Simulation summary

At the r2SCAN+rVV10 with HSE06 band edges level, a missing S atom in ordered Hg0.25Cd0.75S in P-43m shows a (2+/0) transition level above the valence band of 0.88 eV and a (2+/0) transition level below the conduction band of 0.79 eV. According to DFT-r2SCAN, La3PdPt2Pb3 in P-62m has a La 5d projected DOS at the Fermi level (states/eV per La atom) of 0.42, a La 4f projected DOS at the Fermi level (states/eV per La atom) of 0.064, a Pd 4d projected DOS at the Fermi level (states/eV per Pd atom) of 0.28, a Pt 5d projected DOS at the Fermi level (states/eV per Pt atom) of 0.12, a Pb 6s projected DOS at the Fermi level (states/eV per Pb atom) of 0.068 and a Pb 6p projected DOS at the Fermi level (states/eV per Pb atom) of 0.34. At the DFT-r2SCAN level, BaAg2SiO4 in I222 shows a mh* (∥ a) of 0.77 mₑ, a hole effective mass along the b axis of 1.2 mₑ and a hole mass parallel to the c-axis of 1.6 mₑ. At the HSE06 + spin-orbit coupling level, electrons as charge carriers in HfP2S6 in Fdd2 shows a largest ratio of power factor to scattering time at 300 K of 9.4 ×10¹⁰ W/(m K² s), a largest ratio of power factor to scattering time at 600 K of 13 ×10¹⁰ W/(m K² s) and a largest ratio of power factor to scattering time at 900 K of 13 ×10¹⁰ W/(m K² s).